Computed values

DFT-r2SCAN run on orthorhombic AuCa3 (Pnma) finished: volume of the unit cell (Z = 4) = 525.8 Å³
PET-OMat-S (machine-learned potential) run on monoclinic Mg2Si2AsP3 (C2) finished: unit cell volume = 349.9 Å³, number of formula units Z = 2